Calculated properties

tetragonal Au2InBi3 (P4/mmm) was studied in r²SCAN, where its volume of the unit cell equals 154.9 Å³, its number of atoms in the cell equals 6 and its volume per atom equals 25.82 Å³.

Within optB86b-vdW, hexagonal ScAl2B6 (P6/mmm) is found to have a unit cell volume of 80.81 Å³, a number of formula units Z of 1 and a volume per atom of 8.979 Å³.

Within r2SCAN+rVV10, Hf2Zr4PtAu3Ni2Al6 (Cm) is found to have a volume of the unit cell (36 atoms) of 621.3 Å³.

orthorhombic CaMgPtIn (Amm2) was studied in r²SCAN, where its unit cell volume equals 359.4 Å³ and its number of formula units Z equals 4.

Within r²SCAN, wurtzite BeTe is found to have a volume of the conventional unit cell of 90.80 Å³ and a number of formula units Z of 2.

Ni5GeAs2 (Immm) was studied in PBEsol, where its conventional cell volume (Z = 2) equals 199.4 Å³.

Within PET-OMat-S (machine-learned potential), rhombohedral Na3AuTe2 (R-3c) is found to have a unit cell volume (hexagonal axes, 36 atoms) of 1156 Å³.

Mn2IrCo2PtAl2 (P-4m2) was studied in AM05, where its unit-cell volume (8 atoms) equals 100.9 Å³.

monoclinic ordered In0.75Ga0.25Te0.25Se0.5S0.25 (Cm) was studied in r2SCAN+D3(BJ), where its volume of the unit cell (16 atoms) equals 469.8 Å³ and its volume per atom equals 29.37 Å³.

1T-CrTe2 (P-3m1) was studied in rev-vdW-DF2, where its cell volume V equals 75.55 Å³, its number of atoms in the cell equals 3 and its volume per atom equals 25.18 Å³.

hexagonal BN (P-6m2) was studied in non-SCC DFTB (tight binding), where its volume of the conventional unit cell equals 15.44 Å³ and its number of formula units Z equals 1.

Within r²SCAN, NiAs-type TiAs (P6_3/mmc) is found to have a conventional cell volume of 70.52 Å³ and a number of formula units Z of 2.

Within PET-OMAD-S (machine-learned potential), orthorhombic Pb2SnTiO6 (Amm2) is found to have a conventional cell volume (20 atoms) of 261.6 Å³.

rutile SnO2 (P42/mnm) was studied in LDA, where its unit cell volume (Z = 2) equals 70.46 Å³.

orthorhombic LuVO4 (Cmcm) was studied in PBEsol, where its cell volume equals 341.0 Å³, its number of atoms in the cell equals 24 and its volume per atom equals 14.21 Å³.

tetragonal Co3Pt5 (P4/mmm) was studied in PBEsol, where its unit cell volume (8 atoms) equals 107.7 Å³.

monoclinic InGa2BN4 (Pm) was studied in PET-OMAD-S (machine-learned potential), where its unit-cell volume (8 atoms) equals 85.43 Å³.

Within PBEsol, hexagonal ScCo5 (P6/mmm) is found to have a volume of the conventional unit cell of 74.40 Å³, a number of formula units Z of 1 and a volume per atom of 12.40 Å³.

Co3Ni (P63/mmc) was studied in PBEsol, where its volume of the conventional unit cell (Z = 2) equals 82.65 Å³.

Within r²SCAN, tetragonal GdCo2Ge2 (I4/mmm) is found to have a unit cell volume of 157.2 Å³ and a number of atoms in the cell of 10.

cubic Ag2SO4 (Fd-3m) was studied in r²SCAN, where its volume of the conventional unit cell equals 698.9 Å³, its number of atoms in the cell equals 56 and its volume per atom equals 12.48 Å³.

Within r2SCAN+rVV10, CuAl2-type Mo2B is found to have a volume of the conventional unit cell (Z = 4) of 144.9 Å³ and a volume per atom of 12.08 Å³.

Within PET-OMat-S (machine-learned potential), orthorhombic CdMgSeTe (Pmn2_1) is found to have a conventional cell volume of 251.6 Å³ and a number of formula units Z of 2.

Within PBEsol, hexagonal BaAuSn (P6_3/mmc) is found to have a unit cell volume of 184.3 Å³ and a number of formula units Z of 2.

MgCdZn2O4 (Imm2) was studied in MACE-MPA-0 (machine-learned potential) (remark: doubtful: it relaxed to a cell whose proportions differ from the given one's by over 8%), where its volume of the conventional unit cell equals 369.2 Å³ and its number of atoms in the cell equals 32.

trigonal Au3Bi3In2Sn (P3m1) was studied in LDA, where its unit cell volume (9 atoms) equals 230.5 Å³.

monoclinic LaLuAl2O6 (P2_1/c) was studied in SevenNet-l3i5 (machine-learned potential), where its cell volume equals 259.3 Å³, its number of formula units Z equals 2 and its volume per atom equals 12.96 Å³.

Within PBEsol, L12 NbRu3 is found to have a volume of the conventional unit cell of 57.18 Å³ and a number of atoms in the cell of 4.

Within optB88-vdW, monoclinic HfCl4 (P2/c) is found to have a cell volume V (10 atoms) of 258.2 Å³.

Within r2SCAN+D3(BJ), zircon-type ZrSiO4 is found to have a unit cell volume of 261.0 Å³ and a number of atoms in the cell of 24.

tetragonal BaNiSiP2 (I-4m2) was studied in r²SCAN, where its unit cell volume equals 186.9 Å³ and its number of atoms in the cell equals 10.

NbW3S4Se4 (Cm) was studied in PBE+D3(BJ), where its unit-cell volume (Z = 2) equals 452.8 Å³.